Simulation summary

When a Mn substitutional on Zn in ZnInGaO₄ in Cmcm, orthorhombic is calculated with r2SCAN with HSE06 band edges, the (+3/+2) CTL above the VBM is 0.10 eV, the (+3/+2) CTL below the CBM is 2.64 eV, the (+2/+1) CTL above the VBM is 0.72 eV, the (+2/+1) CTL below the CBM is 2.02 eV, the (+1/0) CTL above the VBM is 1.51 eV and the (+1/0) CTL below the CBM is 1.23 eV.

We ran PET-OMAD-S (machine-learned potential) on BaCaZn₂Ge₂ in P3̄m1, trigonal and found that its minimum optical phonon frequency ω_min at the Γ point (imaginary modes negative) is 66.31 1/cm.

When ScTiZn₆ in P6̄m2, hexagonal is calculated with DFT (r2SCAN), the imaginary part of the dielectric constant due to interband transitions at 3 eV is 14 and the imaginary part of the dielectric constant due to interband transitions at 5 eV is 15.

We ran r2SCAN+U on Cs₂U(PO₄)₂ in P3̄m1, trigonal and found that its magnetization M is 0.2 μ_B/atom.

We ran DFT (r2SCAN) on Ag3Mg4F12 in Im-3 and found that its lightness in the CIE L*a*b* color space is 30, its a* coordinate in CIELAB color space is 0.00, its CIE b* is -8 and its C* (CIELAB color) is 8.

When ScCuGa₂ in Pnma, orthorhombic is calculated with DFT (r2SCAN), the ħω_p (intraband, unscreened) is 2.59 eV, the lowest unscreened intraband plasma energy over electric-field directions is 2.33 eV, the lowest plasmon energy is 14.80 eV, the absorptance averaged over the solar spectrum in the opaque limit is 43 %, the luminous transmittance of a 10 nm thick film is 14 % and the width of the energy range where the principal components of Re ε differ in sign is 0.00 eV.

We ran DFT (r2SCAN) on MoCr₂ in Fd3̄m, cubic and found that its mean atomic volume is 13 A^3/atom.

We ran DFT (r2SCAN) on FeIr₄Zn₂Sn in P4/mmm, tetragonal and found that its DOS(EF) (with SOC) is 0.21 per eV per atom.